First-principles data

TiCu (space group #38) / PBE / conventional cell volume (12 atoms) 175.4 Å³
Ti₂InC (space group #194) / BLYP / volume of the conventional unit cell (Z = 2) 126.6 Å³
BaNi₂Cu₂Au₂ZnSn₂ (space group #44) / r2SCAN / unit cell volume (160 atoms) 3043 Å³ / volume per atom 19.02 Å³
Sr3La2Al2O9 (space group I4/mmm) / r2SCAN / unit cell volume 428.8 Å³ / number of formula units Z 2
BaRhAs (space group P213) / r2SCAN / unit cell volume (Z = 4) 299.4 Å³
TiNb₂Pb (space group #131) / PET-OMat-S (machine-learned potential) / cell volume V 153.9 Å³ / number of formula units Z 2
Rb6Ag3O2 (space group P-3m1) / rev-vdW-DF2 / unit-cell volume 370.9 Å³ / number of formula units Z 1
MoFe₃Si₂ (space group #123) / PBEsol / cell volume V 66.50 Å³ / number of formula units Z 1
plumbous oxide (space group #31) / MACE-MPA-0+D3(BJ) (machine-learned potential) (remark: doubtful) / unit cell volume 72.59 Å³ / number of formula units Z 2 / volume per atom 18.15 Å³
Mn₂Sn (space group #129) / MS-B86bl (remark: doubtful) / unit cell volume (6 atoms) 103.7 Å³
zinc-blende CdS (space group F-43m) / LDA / volume of the conventional unit cell 189.2 Å³ / number of atoms in the cell 8
Ca₂Cl₃F (space group #72) / r²SCAN+rVV10 / cell volume V (24 atoms) 500.9 Å³
SnPbSi₆ (space group #160) / PBE / volume of the conventional unit cell (hexagonal axes) 583.4 Å³ / number of formula units Z 3
Cd₂SeS (space group #26) / HSE06 / cell volume V 217.9 Å³ / number of formula units Z 2
Ti2Au2In3Ga (space group Fmmm) / r2SCAN / cell volume V 588.1 Å³ / number of formula units Z 4 / volume per atom 18.38 Å³
double perovskite CaMnTi₂O₆ (space group #105) / r²SCAN+U / volume of the conventional unit cell 432.0 Å³ / number of formula units Z 4 / volume per atom 10.80 Å³
CsAlAsH (space group #156) / SCAN / volume of the conventional unit cell 98.74 Å³ / number of atoms in the cell 4
NbCo₆Ge₆ (space group #191) / MACE-MPA-0 (machine-learned potential) / volume of the unit cell (13 atoms) 170.7 Å³
RuCu₆Ni₂ (space group #71) / PBEsol / unit cell volume 205.3 Å³ / number of formula units Z 2
TaFeGa₅ (space group #123) / r2SCAN / conventional cell volume 106.0 Å³ / number of formula units Z 1
Sb₂Se₂Te (space group #160) / PBE+D3(BJ) / unit-cell volume (hexagonal axes, Z = 3) 417.8 Å³
V2NiRh (space group Cmcm) / PBEsol / unit-cell volume (Z = 4) 198.7 Å³ / volume per atom 12.42 Å³
ReSi (space group P213) / r2SCAN / cell volume V (Z = 4) 108.3 Å³ / volume per atom 13.54 Å³
MgYAl (space group #189) / PBEsol / cell volume (Z = 3) 208.1 Å³ / volume per atom 23.13 Å³
BaIn2O4 (space group P21/m) / r2SCAN / unit cell volume (Z = 2) 230.0 Å³
Ba₂PtCu (space group #38) / HSE06 / cell volume (8 atoms) 253.1 Å³ / volume per atom 31.64 Å³
Ac₃BiTe₆ (space group #167) / r²SCAN+D4 / cell volume V (hexagonal axes, 60 atoms) 2176 Å³ / volume per atom 36.26 Å³
BaLi₂GeS₄ (space group #121) / PET-OMat-S (machine-learned potential) / unit-cell volume 368.6 Å³ / number of formula units Z 2 / volume per atom 23.04 Å³
ScGaZnO4 (space group R3m) / rVV10 / unit cell volume (hexagonal axes, Z = 3) 247.9 Å³
InAl3P2As2 (space group Cm) / PBEsol / unit cell volume (16 atoms) 364.3 Å³
SrZnSi₂N₄ (space group #82) / r2SCAN / unit cell volume 189.1 Å³ / number of formula units Z 2
MnSiSb₂ (space group #156) / PBEsol / cell volume V (4 atoms) 105.8 Å³